crystal  symmetry  theory  result
Al2N4ZnZr  Pm  r²SCAN  unit cell volume (Z = 1) 95.98 Å³
Cl3HgK  Pm-3m  HSE06  volume of the unit cell 147.5 Å³; number of atoms in the cell 5; volume per atom 29.50 Å³
MgV4O5  I4/m  r2SCAN+U  volume of the unit cell (20 atoms) 198.8 Å³
B3O6Sc  R3  r²SCAN  unit cell volume (hexagonal axes) 237.9 Å³; number of atoms in the cell 30; volume per atom 7.930 Å³
FO5PW  P2_1/c  HSE06+D3  cell volume 430.7 Å³; number of formula units Z 4
scandium orthophosphate (ScPO4)  I-4  revPBE+D3(BJ)-ATM  unit-cell volume (12 atoms) 227.0 Å³
HfIr6Sc4Ti  C2/m  HSE06  unit cell volume 393.4 Å³; number of formula units Z 2; volume per atom 16.39 Å³
CNZr3  R-3  SOGGA  volume of the conventional unit cell (hexagonal axes) 435.0 Å³; number of formula units Z 6
MgS3Se3Zn5  Pm  PBE  unit cell volume (12 atoms) 275.3 Å³
GaRuV  P6_3/mmc  LDA  volume of the unit cell 78.65 Å³; number of formula units Z 2; volume per atom 13.11 Å³
Cu3La4Pd  Pm  LDA  unit-cell volume (8 atoms) 183.6 Å³
C4Ga4Ge  P6_3mc  r²SCAN  unit cell volume 221.4 Å³; number of atoms in the cell 18
Ga3Ni4Ti2  C2/m  r²SCAN  unit cell volume (Z = 2) 234.4 Å³
K2Mn3O14Si5  P-1  PBE+U  unit cell volume (24 atoms) 323.8 Å³
GeO2  Cc  PBEsol  cell volume (Z = 8) 389.6 Å³
Ag3Co2Sc3  P-62m  MS-PBEl  unit-cell volume (Z = 1) 137.9 Å³